DFT results

With DFT-r2SCAN, we obtain for monoclinic CaMg2Ga2 [C2/m, #12] an interband ε2 (3 eV) of 13 and an interband ε2 (5 eV) of 4.4.
Calculations on tetragonal Ca2Cu3AuSn4 [P-4m2, #115] with DFT-r2SCAN yield an interband ε2 (0.5 eV) of 50, an interband ε2 (0.75 eV) of 35, an interband ε2 (1 eV) of 20, an interband ε2 (1.25 eV) of 24, an interband ε2 (1.5 eV) of 17 and an interband ε2 (2 eV) of 8.8.
Calculations on orthorhombic Y3Ga2Al7 [Cmmm, #65] with DFT-r2SCAN yield an interband ε2 (0.5 eV) of 70, an interband ε2 (0.75 eV) of 54, an interband ε2 (1 eV) of 39, an interband ε2 (1.25 eV) of 39, an interband ε2 (1.5 eV) of 33 and an interband ε2 (2 eV) of 24.
With DFT-r2SCAN, we obtain for VMnB4 [I-4m2] an interband ε2 (0.5 eV) of 61, an interband ε2 (0.75 eV) of 49, an interband ε2 (1 eV) of 39, an interband ε2 (1.25 eV) of 32, an interband ε2 (1.5 eV) of 28 and an interband ε2 (2 eV) of 23.
With DFT-r2SCAN, we obtain for tetragonal Rh2InGa2 [P4/mbm, #127] an interband ε2 (3 eV) of 11 and an interband ε2 (5 eV) of 13.
With DFT-r2SCAN, we obtain for tetragonal NbSe4 [P4/mcc, #124] an interband ε2 (3 eV) of 12 and an interband ε2 (5 eV) of 11.
Calculations on hexagonal Rh2Zn4GeSi [P-6m2, #187] with DFT-r2SCAN yield an interband ε2 (3 eV) of 13 and an interband ε2 (5 eV) of 11.
With DFT-r2SCAN, we obtain for monoclinic Sr2Os3B5 [C2, #5] an interband ε2 (3 eV) of 12 and an interband ε2 (5 eV) of 9.8.
Calculations on rhombohedral PdAuSe2 [R-3m, #166] with DFT-r2SCAN yield an interband ε2 (3 eV) of 8.2 and an interband ε2 (5 eV) of 7.1.
Calculations on triclinic Ag2AlTeSe4 [P1, #1] with r2SCAN+rVV10 yield an interband ε2 (0.5 eV) of 4.5, an interband ε2 (0.75 eV) of 12, an interband ε2 (1 eV) of 7.1, an interband ε2 (1.25 eV) of 3.2, an interband ε2 (1.5 eV) of 3.1 and an interband ε2 (2 eV) of 5.4.
Calculations on cubic SrCa12Ag6 [Im-3, #204] with DFT-r2SCAN yield an interband ε2 (3 eV) of 2.6 and an interband ε2 (5 eV) of 2.4.
Calculations on tetragonal Nb2RuAu [P4/mmm, #123] with DFT-r2SCAN yield an interband ε2 (3 eV) of 21 and an interband ε2 (5 eV) of 11.
Calculations on tetragonal PdPt2Zn3 [P4/mmm, #123] with DFT-r2SCAN yield an interband ε2 (3 eV) of 9.6 and an interband ε2 (5 eV) of 6.7.
Calculations on Ba3CaB24 [P4/mmm] with DFT-r2SCAN yield an interband ε2 (0.5 eV) of 0.01, an interband ε2 (0.75 eV) of 0.01, an interband ε2 (1 eV) of 0.03, an interband ε2 (1.25 eV) of 0.06, an interband ε2 (1.5 eV) of 0.13 and an interband ε2 (2 eV) of 1.8.
With DFT-r2SCAN, we obtain for V3W [P4/mmm] an interband ε2 (0.5 eV) of 108, an interband ε2 (0.75 eV) of 35, an interband ε2 (1 eV) of 20, an interband ε2 (1.25 eV) of 19, an interband ε2 (1.5 eV) of 21 and an interband ε2 (2 eV) of 22.
Calculations on tetragonal SrY4Al5 [P4/mmm, #123] with DFT-r2SCAN yield an interband ε2 (3 eV) of 14 and an interband ε2 (5 eV) of 4.0.
Calculations on TbB6 [Pm-3m] with DFT-r2SCAN yield an interband ε2 (3 eV) of 5.6 and an interband ε2 (5 eV) of 8.6.
With DFT-r2SCAN, we obtain for CuAlSe2 [R3m] an interband ε2 (3 eV) of 3.7 and an interband ε2 (5 eV) of 7.1.
Calculations on Sr2Ir5Ga4 [Fmmm] with DFT-r2SCAN yield an interband ε2 (3 eV) of 8.8 and an interband ε2 (5 eV) of 5.5.
Calculations on hexagonal BaHfZn4 [P6/mmm, #191] with DFT-r2SCAN yield an interband ε2 (3 eV) of 10 and an interband ε2 (5 eV) of 6.2.
Calculations on SrMgIn [Pnma] with DFT-r2SCAN yield an interband ε2 (3 eV) of 10 and an interband ε2 (5 eV) of 3.3.
Calculations on tetragonal Sr2Ir3CuAs4 [P-4m2, #115] with DFT-r2SCAN yield an interband ε2 (3 eV) of 7.6 and an interband ε2 (5 eV) of 7.8.
Calculations on rhombohedral MgZr2Rh4Zn [R-3m, #166] with DFT-r2SCAN yield an interband ε2 (3 eV) of 12 and an interband ε2 (5 eV) of 13.
With DFT-r2SCAN, we obtain for orthorhombic BaAg5In2 [Immm, #71] an interband ε2 (3 eV) of 4.2 and an interband ε2 (5 eV) of 4.3.